First-principles data

1. ZrTiO4 (Pmc21): rigid-ion Morse (force field) unit cell volume 227.7 Å³, number of atoms in the cell 12
2. Zn3SeTe2 (P-3m1): AM05 cell volume 126.0 Å³, number of formula units Z 1
3. Au4SiO4 (P42/nmc): r2SCAN unit cell volume 341.6 Å³, number of formula units Z 2
4. Ba2SrV2O8 (R-3m): r2SCAN cell volume V (hexagonal axes, Z = 6) 1186 Å³
5. PbHgSe2 (P4/mmm): PBEsol volume of the conventional unit cell (8 atoms) 201.5 Å³, volume per atom 25.19 Å³
6. In2BSb3 (P-3m1): PET-OMAD-S (machine-learned potential) volume of the conventional unit cell (6 atoms) 139.4 Å³
7. Ge5Te6 (R-3m): optB86b-vdW volume of the conventional unit cell (hexagonal axes) 899.6 Å³, number of atoms in the cell 33
8. TiV2 (I4/mmm): r2SCAN cell volume 92.40 Å³, number of atoms in the cell 6